First-principles data

rock-salt InSe (Fm-3m) by PBEsol => density of states within about 0.4 eV of the Fermi level 0.450 states/eV per atom
Ti5Nb5P6 (Amm2) by r2SCAN => energy of formation -1.07 eV per atom
CsVF4(010) surface (No. 13), terminated by Cs over Cs and 4 F, from the bulk band edges by r²SCAN+U => surface electron affinity 1.61 eV
Hf3ZrN2 (No. 164) by r2SCAN => volume 15.7 Å³ per atom
Ga2Al2GeO8 (No. 12), temperature: 300 by HSE06 => lattice thermal conductivity in its best direction at 300 K by the Boltzmann equation in HSE06 34.31 W/(m K), mean lattice thermal conductivity with one isotope of each element at 300 K by the Boltzmann equation in HSE06 22.29 W/(m K), share of the heat-carrying phonons' scattering that is by four-phonon collisions at 300 K by the Boltzmann equation in HSE06 2.8 %, free path beyond which half of the heat is carried at 300 K by the Boltzmann equation in HSE06 74.7 nm, lattice thermal conductivity along a at 300 K by the Boltzmann equation in HSE06 13.25 W/(m K), lattice thermal conductivity along b at 300 K by the Boltzmann equation in HSE06 34.31 W/(m K)
Ru3Ga (C2/m) by r2SCAN => bulk modulus 269 GPa
sodium yttrium oxide (No. 15) by r²SCAN shifted to the HSE06 gap => refractive index at long wavelengths 1.81, electronic permittivity 3.29, refractive index at 589 nm 1.84, birefringence at long wavelengths 0.050, birefringence at 589 nm 0.054, Abbe number 41
C12H14Cu3N16O6 (P-1) by r²SCAN+rVV10 => hole mass within layers 2.3 m_e, hole density of states mass 3.2 m_e, effective density of valence states at 300 K 1.4e+20 per cm³, distance to the next valence band of its spin 0.19 eV, distance to the valence top of the other spin 0.18 eV